Simulation summary

When Fe₄Ni₁₅Si [P4/mmm, #123] is calculated with DFT (r2SCAN), the distance to the convex hull is 9 meV per atom, the cohesive energy (E_coh) is 4.84 eV per atom, the electronic density of states at the Fermi level N(E_F) is 0.62 per eV per atom, the band value of the electronic specific heat coefficient is 29.0 mJ/(mol K²) and the crystallographic density D_x is 8.73 g cm⁻³.
When MAX-phase V₂GaN is calculated with DFT (r2SCAN), the distance to the convex hull is 7 meV per atom, the cohesive energy (E_coh) is 5.11 eV per atom, the electronic density of states at the Fermi level N(E_F) is 0.68 per eV per atom, the band value of the electronic specific heat coefficient is 6.40 mJ/(mol K²) and the crystallographic density D_x is 6.61 g cm⁻³.
When Ni₃Zn₂Ga [P4/mmm, #123] is calculated with DFT (r2SCAN), the distance to the convex hull is 14 meV per atom, the cohesive energy (E_coh) is 3.59 eV per atom, the electronic density of states at the Fermi level N(E_F) is 0.44 per eV per atom, the band value of the electronic specific heat coefficient is 6.24 mJ/(mol K²) and the crystallographic density D_x is 8.91 g cm⁻³.
We ran DFT (r2SCAN) on Y₂Nb₄In₃C₃ [C2/c, #15] and found that its distance to the convex hull is 48 meV per atom, its cohesive energy (E_coh) is 5.94 eV per atom, its electronic density of states at the Fermi level N(E_F) is 0.44 per eV per atom, its band value of the electronic specific heat coefficient is 12.5 mJ/(mol K²) and its crystallographic density D_x is 7.33 g cm⁻³.
We ran r2SCAN+rVV10 on CaPd₂Bi₃ [Pmc2₁, #26] and found that its distance to the convex hull is 60 meV per atom, its cohesive energy (E_coh) is 3.59 eV per atom, its electronic density of states at the Fermi level N(E_F) is 0.37 per eV per atom, its band value of the electronic specific heat coefficient is 5.22 mJ/(mol K²), its crystallographic density D_x is 10.1 g cm⁻³ and its E_form (SOC) is -0.439 eV per atom.
We ran DFT (r2SCAN) on MgRhB [P6₂22, #180] and found that its distance to the convex hull is 0.0 meV per atom, its cohesive energy (E_coh) is 4.95 eV per atom, its electronic density of states at the Fermi level N(E_F) is 0.21 per eV per atom, its band value of the electronic specific heat coefficient is 1.50 mJ/(mol K²) and its crystallographic density D_x is 6.16 g cm⁻³.
When SnIrSe₄ [C2/m, #12] is calculated with r2SCAN+rVV10, the distance to the convex hull is 45 meV per atom, the cohesive energy (E_coh) is 4.03 eV per atom, the electronic density of states at the Fermi level N(E_F) is 0.63 per eV per atom, the band value of the electronic specific heat coefficient is 9.00 mJ/(mol K²), the crystallographic density D_x is 7.48 g cm⁻³ and the E_form (SOC) is -0.387 eV per atom.
We ran DFT (r2SCAN) on Co₃RhIr₂ [P2₁/m, #11] and found that its distance to the convex hull is 50 meV per atom, its cohesive energy (E_coh) is 5.61 eV per atom, its electronic density of states at the Fermi level N(E_F) is 0.95 per eV per atom, its band value of the electronic specific heat coefficient is 13.44 mJ/(mol K²), its crystallographic density D_x is 14.32 g cm⁻³ and its E_form (SOC) is 0.030 eV per atom.
We ran DFT (r2SCAN) on Au₂AgAl [I4/mmm, #139] and found that its distance to the convex hull is 63 meV per atom, its cohesive energy (E_coh) is 3.52 eV per atom, its electronic density of states at the Fermi level N(E_F) is 0.25 per eV per atom, its band value of the electronic specific heat coefficient is 2.36 mJ/(mol K²), its crystallographic density D_x is 13.14 g cm⁻³ and its E_form (SOC) is -0.200 eV per atom.
When Cu₂Au₅Si [Cmcm, #63] is calculated with DFT (r2SCAN), the distance to the convex hull is 42 meV per atom, the cohesive energy (E_coh) is 3.69 eV per atom, the electronic density of states at the Fermi level N(E_F) is 0.25 per eV per atom, the band value of the electronic specific heat coefficient is 4.72 mJ/(mol K²), the crystallographic density D_x is 15.09 g cm⁻³ and the E_form (SOC) is -0.004 eV per atom.
We ran DFT (r2SCAN) on ZnGa4Al [C2/c] and found that its distance to the convex hull is 115 meV per atom, its cohesive energy (E_coh) is 2.62 eV per atom, its electronic density of states at the Fermi level N(E_F) is 0.36 per eV per atom, its band value of the electronic specific heat coefficient is 5.04 mJ/(mol K²) and its crystallographic density D_x is 5.87 g cm⁻³.
When Hf3Ti2Rh3 [P63/mcm] is calculated with DFT (r2SCAN), the distance to the convex hull is 2 meV per atom, the cohesive energy (E_coh) is 6.32 eV per atom, the electronic density of states at the Fermi level N(E_F) is 0.86 per eV per atom, the band value of the electronic specific heat coefficient is 16.16 mJ/(mol K²), the crystallographic density D_x is 11.24 g cm⁻³ and the E_form (SOC) is -0.728 eV per atom.
When Ti₄CuAl₃ [Pmma, #51] is calculated with DFT (r2SCAN), the distance to the convex hull is 42 meV per atom, the cohesive energy (E_coh) is 4.52 eV per atom, the electronic density of states at the Fermi level N(E_F) is 0.52 per eV per atom, the band value of the electronic specific heat coefficient is 9.76 mJ/(mol K²) and the crystallographic density D_x is 4.44 g cm⁻³.
When SrLaY2S4 [P2/m] is calculated with DFT (r2SCAN), the distance to the convex hull is 26 meV per atom, the cohesive energy (E_coh) is 5.56 eV per atom, the electronic density of states at the Fermi level N(E_F) is 0.41 per eV per atom, the band value of the electronic specific heat coefficient is 7.76 mJ/(mol K²) and the crystallographic density D_x is 4.71 g cm⁻³.
When NbMnB₂ [Pnma, #62] is calculated with DFT (r2SCAN), the distance to the convex hull is 88 meV per atom, the cohesive energy (E_coh) is 6.08 eV per atom, the electronic density of states at the Fermi level N(E_F) is 0.35 per eV per atom, the band value of the electronic specific heat coefficient is 3.32 mJ/(mol K²) and the crystallographic density D_x is 7.13 g cm⁻³.
When Mg5TiPd6 [Cmmm] is calculated with DFT (r2SCAN), the distance to the convex hull is 5 meV per atom, the cohesive energy (E_coh) is 3.84 eV per atom, the electronic density of states at the Fermi level N(E_F) is 0.45 per eV per atom, the band value of the electronic specific heat coefficient is 12.8 mJ/(mol K²) and the crystallographic density D_x is 7.11 g cm⁻³.
We ran DFT (r2SCAN) on La₆Au₂In [Immm, #71] and found that its distance to the convex hull is 55 meV per atom, its cohesive energy (E_coh) is 4.18 eV per atom, its electronic density of states at the Fermi level N(E_F) is 1.24 per eV per atom, its band value of the electronic specific heat coefficient is 26.28 mJ/(mol K²), its crystallographic density D_x is 7.54 g cm⁻³ and its E_form (SOC) is -0.552 eV per atom.
When Ni₅PtZn₂ [Cmmm, #65] is calculated with DFT (r2SCAN), the distance to the convex hull is 55 meV per atom, the cohesive energy (E_coh) is 4.16 eV per atom, the electronic density of states at the Fermi level N(E_F) is 0.63 per eV per atom, the band value of the electronic specific heat coefficient is 11.84 mJ/(mol K²), the crystallographic density D_x is 10.95 g cm⁻³ and the E_form (SOC) is -0.168 eV per atom.
When Y₃Co₂ [Pnnm, #58] is calculated with DFT (r2SCAN), the distance to the convex hull is 51 meV per atom, the cohesive energy (E_coh) is 4.40 eV per atom, the electronic density of states at the Fermi level N(E_F) is 0.65 per eV per atom, the band value of the electronic specific heat coefficient is 7.60 mJ/(mol K²) and the crystallographic density D_x is 5.50 g cm⁻³. In the lab, it shows a density of 5.58 g/cm³ (single crystal, X-ray density, X-ray diffraction).
We ran DFT (r2SCAN) on Ti₆RhC₄ [Cmcm, #63] and found that its distance to the convex hull is 39 meV per atom, its cohesive energy (E_coh) is 6.72 eV per atom, its electronic density of states at the Fermi level N(E_F) is 0.31 per eV per atom, its band value of the electronic specific heat coefficient is 8.0 mJ/(mol K²) and its crystallographic density D_x is 5.58 g cm⁻³.
We ran DFT (r2SCAN) on Ir2FeSi [Cmcm] and found that its distance to the convex hull is 95 meV per atom, its cohesive energy (E_coh) is 6.29 eV per atom, its electronic density of states at the Fermi level N(E_F) is 0.43 per eV per atom, its band value of the electronic specific heat coefficient is 4.08 mJ/(mol K²), its crystallographic density D_x is 14.4 g cm⁻³ and its E_form (SOC) is -0.375 eV per atom.
When Ti6IrGe2 [P-62m] is calculated with DFT (r2SCAN), the distance to the convex hull is 67 meV per atom, the cohesive energy (E_coh) is 5.42 eV per atom, the electronic density of states at the Fermi level N(E_F) is 0.57 per eV per atom, the band value of the electronic specific heat coefficient is 12.06 mJ/(mol K²), the crystallographic density D_x is 7.03 g cm⁻³ and the E_form (SOC) is -0.648 eV per atom.
When CuFe₂O₂(PO₄)₂ [P2₁/c, #14] is calculated with r2SCAN+U, the distance to the convex hull is 109 meV per atom, the electronic density of states at the Fermi level N(E_F) is 0.17 per eV per atom, the band value of the electronic specific heat coefficient is 6.0 mJ/(mol K²) and the crystallographic density D_x is 3.90 g cm⁻³.
We ran DFT (r2SCAN) on Ca₆Rh₂Au [Immm, #71] and found that its distance to the convex hull is 45 meV per atom, its cohesive energy (E_coh) is 3.40 eV per atom, its electronic density of states at the Fermi level N(E_F) is 0.49 per eV per atom, its band value of the electronic specific heat coefficient is 10.44 mJ/(mol K²), its crystallographic density D_x is 4.37 g cm⁻³ and its E_form (SOC) is -0.418 eV per atom.